| Formula | Symmetry | Case | Theory | Result |
|---|---|---|---|---|
| PdPt2In2 | C2/c | - | r2SCAN meta-GGA | free-carrier plasma frequency 4.91 eV; rms electron group velocity at E$_F$ 6.96 ×10⁵ m/s; ρ$_0$ × λ 14.9 ×10⁻¹⁶ Ω m²; ħω_p,min 4.06 eV; maximum plasma frequency 5.73 eV; product of bulk resistivity and mean free path (ρ$_{0λ}$) along the optimal axis 11.5 ×10⁻¹⁶ Ω m² |
| LaY$_2$ScIn$_4$ intermetallic | R$\bar{3}$m | (10$\bar{1}$0) facet, 7.6 Å film | HSE06 hybrid DFT | calculated bandgap 0.00 eV |
| NiMnTe4 | P2/m | - | r²SCAN+rVV10 | N(E$_F$) 0.42 per eV per atom |
| RuCoCuAl | P4mm | - | r2SCAN meta-GGA | E$_f$ -0.09 eV atom⁻¹ |
| Ba$_2$Bi$_2$O$_{13}$Si$_4$ | C2/c | - | r²SCAN shifted to the HSE06 gap | zero-frequency electronic refractive index 1.85; optical permittivity ε$_{opt}$ 3.41; real part of the complex refractive index at 589 nm 1.88; birefringence in the long-wavelength limit 0.035; double refraction for 589 nm light 0.037; Abbe no. 37 |
| titanium gold boride (Ti$_2$AuB$_2$) | Cmmm | - | r2SCAN meta-GGA | real part of the relative permittivity at 633 nm 5.2; imaginary part of the dielectric constant at a wavelength of 633 nm 19 |
| Cs3Ca2MgCl9 | P-3m1 | - | r²SCAN+rVV10 | u$_{rms}$,∥c(Cs, 298 K) 0.154 Å; root-mean-square displacement of cesium perpendicular to the c axis at 298 K 0.153 Å; u$_{rms}$,∥c(Ca, 298 K) 0.100 Å; root-mean-square displacement of calcium perpendicular to the c axis at 298 K 0.101 Å; u$_{rms}$,∥c(Mg, 298 K) 0.107 Å; root-mean-square displacement of magnesium perpendicular to the c axis at 298 K 0.106 Å |
| La$_2$NiRh$_3$ intermetallic | R$\bar{3}$m | - | r2SCAN meta-GGA | free-carrier plasma frequency 3.29 eV; rms electron group velocity at E$_F$ 3.85 ×10⁵ m/s; ρ$_0$ × λ 18.3 ×10⁻¹⁶ Ω m²; ħω_p,min 3.13 eV; maximum plasma frequency 3.37 eV; product of bulk resistivity and mean free path (ρ$_{0λ}$) along the optimal axis 17.6 ×10⁻¹⁶ Ω m² |